First-principles data

Sc$_2$AgZn$_3$ (Fmmm, orthorhombic) by r2SCAN meta-GGA => elastic constant C$_{44}$ 62.9 GPa, elastic constant C$_{55}$ 37.9 GPa, elastic constant C$_{66}$ 37.8 GPa
Mn2NbV3(PO4)6 (P1) by r²SCAN+U => elastic constant C$_{45}$ 2.6 GPa, elastic constant C$_{46}$ 2.2 GPa, elastic constant C$_{56}$ 2.7 GPa
Ca$_2$CuF$_6$ (Cmce, orthorhombic) by r2SCAN meta-GGA => elastic constant C$_{44}$ 41.1 GPa, elastic constant C$_{55}$ 35.5 GPa, elastic constant C$_{66}$ 33.8 GPa
V$_4$SiSe$_8$ (F-43m, cubic) by r2SCAN meta-GGA => elastic constant C$_{11}$ 99.5 GPa, elastic constant C$_{12}$ 35.2 GPa, elastic constant C$_{44}$ 44.6 GPa
(H$_3$O)Br·H$_2$O (P2$_1$/c, monoclinic) by r²SCAN+rVV10 => elastic constant C$_{46}$ -2.0 GPa
Mg$_2$ZrRh$_4$Ga (P4/mmm, tetragonal) by r2SCAN meta-GGA => elastic constant C$_{11}$ 268 GPa, elastic constant C$_{12}$ 106 GPa, elastic constant C$_{13}$ 122 GPa, elastic constant C$_{33}$ 264 GPa, elastic constant C$_{44}$ 79.3 GPa, elastic constant C$_{66}$ 88.0 GPa
LaAl (Pbcm, orthorhombic) by r2SCAN meta-GGA => elastic constant C$_{11}$ 111 GPa, elastic constant C$_{12}$ 39.9 GPa, elastic constant C$_{13}$ 22.2 GPa, elastic constant C$_{22}$ 110 GPa, elastic constant C$_{23}$ 30.5 GPa, elastic constant C$_{33}$ 92.5 GPa
RhZnGa$_2$ (Cmcm, orthorhombic) by r2SCAN meta-GGA => elastic constant C$_{44}$ 31.3 GPa, elastic constant C$_{55}$ 50.5 GPa, elastic constant C$_{66}$ 59.5 GPa
Cu$_3$Se$_2$S (Cmcm, orthorhombic) by r2SCAN meta-GGA => elastic constant C$_{11}$ 117 GPa, elastic constant C$_{12}$ 86.8 GPa, elastic constant C$_{13}$ 29.9 GPa, elastic constant C$_{22}$ 129 GPa, elastic constant C$_{23}$ 43.5 GPa, elastic constant C$_{33}$ 139 GPa
AgCrHfSe$_4$ (Imma, orthorhombic) by r2SCAN meta-GGA => elastic constant C$_{11}$ 97.9 GPa, elastic constant C$_{12}$ 44.4 GPa, elastic constant C$_{13}$ 57.7 GPa, elastic constant C$_{22}$ 117 GPa, elastic constant C$_{23}$ 59.1 GPa, elastic constant C$_{33}$ 85.1 GPa
Y$_4$ScMg$_3$ (P4/mmm, tetragonal) by r2SCAN meta-GGA => elastic constant C$_{11}$ 60.7 GPa, elastic constant C$_{12}$ 26.6 GPa, elastic constant C$_{13}$ 39.0 GPa, elastic constant C$_{33}$ 55.6 GPa, elastic constant C$_{44}$ 43.9 GPa, elastic constant C$_{66}$ 35.0 GPa
Na2UBr6 (P-3m1) by r²SCAN+U => elastic constant C$_{11}$ 26.1 GPa, elastic constant C$_{12}$ 10.0 GPa, elastic constant C$_{13}$ 10.4 GPa, elastic constant C$_{33}$ 22.0 GPa, elastic constant C$_{44}$ 8.0 GPa, elastic constant C$_{14}$ -1.4 GPa
AgCuF$_6$ (R-3, rhombohedral) by r2SCAN meta-GGA => elastic constant C$_{15}$ -9.4 GPa
HgSn$_3$SbP (P2$_1$/m, monoclinic) by r²SCAN+rVV10 => elastic constant C$_{44}$ 4.6 GPa, elastic constant C$_{55}$ 31.1 GPa, elastic constant C$_{66}$ 14.2 GPa, elastic constant C$_{15}$ 9.0 GPa, elastic constant C$_{25}$ -6.7 GPa, elastic constant C$_{35}$ 5.3 GPa
Ag$_3$PtF$_7$ (Cm, monoclinic) by r2SCAN meta-GGA => elastic constant C$_{11}$ 55.7 GPa, elastic constant C$_{12}$ 42.2 GPa, elastic constant C$_{13}$ 41.0 GPa, elastic constant C$_{22}$ 61.0 GPa, elastic constant C$_{23}$ 44.9 GPa, elastic constant C$_{33}$ 64.5 GPa
BaGaIrO$_6$ (P312, trigonal) by r2SCAN meta-GGA => elastic constant C$_{11}$ 172 GPa, elastic constant C$_{12}$ 93.4 GPa, elastic constant C$_{13}$ 46.4 GPa, elastic constant C$_{33}$ 94.5 GPa, elastic constant C$_{44}$ 28.7 GPa, elastic constant C$_{15}$ -18.4 GPa